Computed values

Within Boltzmann equation in PET-MAD, on a structure that the potential relaxed and DFT didn't, GaAlO3 (P63/mmc) (temperature: 300, grain: 20) is found to have an average lattice thermal conductivity at 300 K from the Boltzmann transport equation with a machine-learned potential of 10.92 W/m-K, a largest eigenvalue of the κl tensor at 300 K (MLIP + BTE) of 11.03 W/m-K, a Boltzmann-transport lattice thermal conductivity κl along the poorest-conducting direction at 300 K from a machine-learned force field of 10.69 W/m-K, an anisotropy factor κ_lat(max)/κ_lat(min) at T = 300 K from the BTE with MLIP force constants of 1.03, a direction-averaged LTC in the isotopically pure limit at 300 K (MLP-based phonon BTE) of 11.00 W/m-K and a mean frequency-normalised phonon linewidth at 300 K from MLIP-based Boltzmann transport of 2.40 %.